Computed values

GeSiTaTi (Cm, #8) | PBE | volume of the conventional unit cell (8 atoms) 128.4 Å³
NaCl-type mercury(II) telluride | LDA | volume of the conventional unit cell 204.8 Å³ | number of formula units Z 4 | volume per atom 25.60 Å³
K$_2$Si$_4$O$_9$ (potassium tetrasilicate) (P6$_3$/m, #176) | PBEsol | volume of the conventional unit cell (30 atoms) 362.4 Å³ | volume per atom 12.08 Å³
InPtTi$_2$ (P4/mmm, #123) | AM05 | volume of the conventional unit cell 66.41 Å³ | number of formula units Z 1